With optB88-vdW, we obtain for PdCdF$_{6}$ in R$\bar{3}$, no. 148 a unit cell volume (hexagonal axes) of 322.0 Å³ and a number of atoms in the cell of 24.
With optPBE-vdW, we obtain for Ca$_{2}$MgNBi in P4/mmm, no. 123 a unit cell volume of 108.0 Å³ and a number of formula units Z of 1.